When Al3La2Sn (space group Pmm2) is calculated with DFT-r2SCAN, the formation energy is -0.63 eV/atom.
When Na4O5W (space group I4) is calculated with DFT-HSE06, the formation energy is -1.97 eV/atom.
When Br5KRb2Zn (space group I4/mcm) is calculated with r2SCAN+rVV10, the formation energy is -1.69 eV/atom.
When Cr3MnRh12 (space group P4/mmm) is calculated with DFT-r2SCAN, the formation energy is -0.17 eV/atom.
When Ba2Fe2O5 (space group P4/mmm) is calculated with r2SCAN+U, the formation energy is -2.32 eV/atom.
We ran DFT-r2SCAN on Nb15Mo (space group Cmmm) and found that its formation energy is -0.01 eV/atom.
When Ir2MoTa (space group P4/mmm) is calculated with DFT-r2SCAN, the formation energy is -0.50 eV/atom.
When Hf2Si6Ta (space group C222) is calculated with DFT-HSE06 (remark: doubtful: it includes the strain energy of another functional's geometry), the formation energy is -0.52 eV/atom.
When double perovskite Cl6Cs2InSb is calculated with rev-vdW-DF2, the formation energy is -1.52 eV/atom.
When FeLiNbPb (space group F-43m) is calculated with SevenNet-0+D3(BJ) (machine-learned potential), the formation energy is 0.08 eV/atom.
We ran DFT-PBEsol on Al4As5P3Sb4 (space group Cm) and found that its formation energy is -0.06 eV/atom.
We ran DFT-r2SCAN on NiPaRh2 (space group P4/mmm) and found that its formation energy is -0.81 eV/atom.
We ran r2SCAN+rVV10 on Bi3Pt2Sn (space group Pm) and found that its formation energy is -0.32 eV/atom.
When Ca2ZrO4 (space group Pbam) is calculated with DFT-r2SCAN, the formation energy is -3.49 eV/atom.
We ran DFT-r2SCAN on Bi2La5Sn2 (space group Cmce) and found that its formation energy is -1.07 eV/atom.
When CrP2O6 (space group C2/c) is calculated with r2SCAN+U, the formation energy is -2.34 eV/atom.
We ran r2SCAN+rVV10 on C15H13BrO5S (space group P-1) and found that its formation energy is -0.23 eV/atom.
When Cu3P2Sc (space group P-3m1) is calculated with DFT-r2SCAN, the formation energy is -0.57 eV/atom.
We ran DFT (LDA) on Ag2Cs3KSb2 (space group Pm) (remark: doubtful: it includes the strain energy of another functional's geometry) and found that its formation energy is -0.37 eV/atom.
When Ni3Ru7 (space group C2/m) is calculated with GAM (remark: doubtful: it includes the strain energy of another functional's geometry), the formation energy is 0.20 eV/atom.
We ran DFT-r2SCAN on As3Cr4 (space group Cm) and found that its formation energy is -0.31 eV/atom.
When Y4Si3 (space group I-43d) (no spin) is calculated with DFT-r2SCAN, the formation energy is -0.83 eV/atom.
When YCu2AgP2 (space group P-3m1) is calculated with DFT-r2SCAN, the formation energy is -0.63 eV/atom.
When Mg4Na4Pb3 (space group Immm) is calculated with DFT-r2SCAN, the formation energy is -0.21 eV/atom.
We ran WC on Sr3CdC4N8 (space group R-3m) (remark: doubtful: it includes the strain energy of another functional's geometry) and found that its formation energy is -0.71 eV/atom.
When cubic AlH6K2Li is calculated with DFT-r2SCAN, the formation energy is -0.36 eV/atom.
We ran DFT-HSE06 on HgS2Zn (space group R3m) and found that its formation energy is -0.58 eV/atom.
When LaCuAl3 (space group I4mm) is calculated with DFT-r2SCAN, the formation energy is -0.51 eV/atom.
We ran r2SCAN+rVV10 on C11H11BrO2S (space group P-1) and found that its formation energy is -0.09 eV/atom.
We ran r2SCAN+rVV10 on Cl6IrZn (space group C2) and found that its formation energy is -0.96 eV/atom.
When BrClH2Pb2Se2 (space group Cm) is calculated with rVV10, the formation energy is -0.58 eV/atom.
We ran DFT-r2SCAN on AlCo2Ir2V2Zn (space group P-4m2) and found that its formation energy is -0.50 eV/atom.